When SnP2Se6 (space group R3) is calculated with r2SCAN, the enthalpy of formation is -0.24 eV/atom.
When ZnAlSbTe (space group P3m1) is calculated with HSE06+D3, the enthalpy of formation is -0.34 eV/atom.
When trigonal Tl-Bi compound TlBi (space group P3m1, no. 156) is calculated with r²SCAN+rVV10, the enthalpy of formation is -0.01 eV/atom.
We ran SCAN on cubic scandium gallium nitride Sc6Ga2N (space group Fm-3m, no. 225) (remark: doubtful: it includes the strain energy of another functional's geometry) and found that its enthalpy of formation is -0.85 eV/atom.
When Sn2GeC5 (space group P3m1) is calculated with HSE06, the enthalpy of formation is 1.22 eV/atom.
We ran SCAN on monoclinic gallium tin sulfide Ga4SnS7 (space group Pc, no. 7) and found that its enthalpy of formation is -0.74 eV/atom.
We ran rMS-RPBEl on AuPd2NiSn2 (space group P3m1) and found that its enthalpy of formation is -0.34 eV/atom.
When Ti2VO5 (space group Cmcm) is calculated with r²SCAN+U, the enthalpy of formation is -3.02 eV/atom.
When monoclinic zinc zirconium titanium telluride Zn2ZrTiTe6 (space group Pm, no. 6) is calculated with r²SCAN+rVV10, the enthalpy of formation is -0.68 eV/atom.
When Na2PtC6N6 (space group P-31m) is calculated with AM05 (remark: doubtful: it includes the strain energy of another functional's geometry), the enthalpy of formation is 0.14 eV/atom.
When cubic Li-Ta-Co-Ga compound LiTaCoGa (space group F-43m, no. 216) is calculated with r2SCAN, the enthalpy of formation is -0.28 eV/atom.
When orthorhombic CrSCl (space group Pmmn, no. 59) is calculated with r²SCAN+rVV10, the enthalpy of formation is -1.30 eV/atom.
When hexagonal sodium copper fluoride NaCuF2 (space group P63/mmc, no. 194) is calculated with PET-MAD-S 1.6 (machine-learned potential), the enthalpy of formation is -1.97 eV/atom.
We ran SevenNet-l3i5 (machine-learned potential) on TiNbAl6 (space group C2/m) and found that its enthalpy of formation is -0.43 eV/atom.
When tetragonal barium magnesium tin silicide BaMg4Sn2Si (space group P4/mmm, no. 123) is calculated with PBEsol, the enthalpy of formation is -0.37 eV/atom.
When tetragonal Ba2InO3F (space group P4/nmm, no. 129) is calculated with r2SCAN, the enthalpy of formation is -2.81 eV/atom.
We ran r2SCAN on orthorhombic platinum rhodium sulfide Pt2RhS4 (space group Imma, no. 74) and found that its enthalpy of formation is -0.46 eV/atom.
We ran r2SCAN on cubic calcium rhodium germanide Ca3Rh4Ge4 (space group I-43m, no. 217) and found that its enthalpy of formation is -0.83 eV/atom.
When orthorhombic rubidium potassium plutonium oxide RbK2PuO5 (space group Immm, no. 71) is calculated with r2SCAN, the enthalpy of formation is -2.28 eV/atom.
When Ir2Zn2B (space group Cmcm) is calculated with r2SCAN, the enthalpy of formation is -0.33 eV/atom.
When monoclinic indium scandium nitride In2Sc3N5 (space group C2/m, no. 12) is calculated with r²SCAN+D3(BJ), the enthalpy of formation is -1.33 eV/atom.
When triclinic Fe-Ni-Al compound Fe2Ni4Al27 (space group P1, no. 1) is calculated with r2SCAN, the enthalpy of formation is -0.26 eV/atom.
When orthorhombic lanthanum titanium nitride LaTiN2 (space group Pmmn, no. 59) is calculated with r2SCAN, the enthalpy of formation is -1.72 eV/atom.
We ran r²SCAN+rVV10 on Na2SrBr4 (space group Imma) and found that its enthalpy of formation is -2.01 eV/atom.